Computed values

r²SCAN predicts that Zr$_{3}$CBi [Cmcm] has a unit cell volume (20 atoms) of 390.2 Å³. PET-OMat-S (machine-learned potential) gives HfCo6Ge6 [P6/mmm] a volume of the unit cell of 171.5 Å³ and a number of formula units Z of 1. r²SCAN gives Ni5InS2 [I4/mmm] a cell volume of 238.2 Å³, a number of formula units Z of 2 and a volume per atom of 14.89 Å³. r²SCAN gives Zn$_{5}$Au$_{2}$Co [I4/mmm] a volume of the conventional unit cell of 229.3 Å³ and a number of formula units Z of 2. MS-B86bl gives NbPt [P4/nmm] a volume of the unit cell (Z = 2) of 66.33 Å³ and a volume per atom of 16.58 Å³. GGA-PBEsol gives TiRh7 [Fm-3m] a unit cell volume of 435.2 Å³ and a number of formula units Z of 4. CAM-B3LYP predicts that Tl2MnSnTe4 [I-42m] has a unit cell volume of 573.1 Å³ and a number of formula units Z of 2. r²SCAN predicts that MoHf$_{3}$ [Fm$\bar{3}$m] has a unit cell volume (Z = 4) of 321.0 Å³ and a volume per atom of 20.06 Å³. rVV10 gives rock salt uranium arsenide a unit cell volume (Z = 4) of 200.6 Å³. r²SCAN gives SnCo$_{2}$Th [Fm$\bar{3}$m] a cell volume V of 296.2 Å³ and a number of formula units Z of 4. vdW-DF3-opt2 predicts that PbIF [P4/nmm] has a conventional cell volume (Z = 2) of 158.4 Å³ and a volume per atom of 26.40 Å³. RPBE gives tausonite (STO) a unit cell volume of 62.80 Å³ and a number of formula units Z of 1. r²SCAN predicts that Ni2O3 [R-3c] has a volume of the conventional unit cell (hexagonal axes, 30 atoms) of 267.0 Å³. r²SCAN predicts that VMgPO$_{6}$ [Cm] has a cell volume of 211.6 Å³ and a number of atoms in the cell of 18. r²SCAN gives NbAgKCsS$_{4}$ [C2/c] a volume of the unit cell of 977.3 Å³ and a number of atoms in the cell of 32. r²SCAN gives NiZr$_{4}$ [I4/m] a cell volume of 203.4 Å³ and a number of formula units Z of 2.